Computed values

At the r²SCAN level, the Na-Hg-Ga compound Na2HgGa (#216) shows a unit cell volume of 345.0 Å³ and a number of formula units Z of 4.
At the r2SCAN+U level, bismuth vanadium tungsten oxide (Bi4V2W2O17) (#1) shows a unit cell volume of 355.5 Å³, a number of atoms in the cell of 25 and a volume per atom of 14.22 Å³.
According to r²SCAN, GaGeBi (#166) has a unit-cell volume (hexagonal axes) of 521.8 Å³ and a number of formula units Z of 6.
At the r2SCAN+U level, zinc molybdenum oxide (Zn7Mo6O24) (#2) shows a unit-cell volume (37 atoms) of 510.2 Å³ and a volume per atom of 13.79 Å³.
At the r2SCAN+rVV10 level, Cs2CePr2Se6 (C2/m) shows a cell volume V of 811.4 Å³, a number of atoms in the cell of 22 and a volume per atom of 36.88 Å³.
According to rigid-ion Morse (force field), barium strontium zirconium oxide (BaSrZr2O6) (#121) has a unit-cell volume of 290.4 Å³ and a number of atoms in the cell of 20.
According to GGA-PBE, Ti2O2N (#62) has a volume of the conventional unit cell (Z = 4) of 184.8 Å³.
At the r²SCAN level, magnesium indium tin antimonide (MgIn2SnSb4) (#82) shows a unit cell volume of 559.0 Å³, a number of formula units Z of 2 and a volume per atom of 34.94 Å³.